Task: estimate the r²SCAN result for the Ca-Zr-Ni compound CaZrNi4 (space group F-43m, cubic).
Answer: D_calc 7.14 g/cm3, formation energy with respect to competing phases 103 meV atom⁻¹, E_coh 4.62 eV/atom and electronic density of states at the Fermi level N(EF) 0.39 per eV per atom

Task: estimate the r²SCAN result for cobalt(II) bromide (space group I-42d, tetragonal).
Answer: D_calc 4.04 g/cm3, formation energy with respect to competing phases 6 meV atom⁻¹ and E_coh 3.10 eV/atom
In the lab, CoBr2 (P-3m1) shows a cohesive energy of 3.1 eV per atom. In the lab, CoBr2 (hexagonal, P-3m1) shows a density of 4.91 g/cm³ (298 K).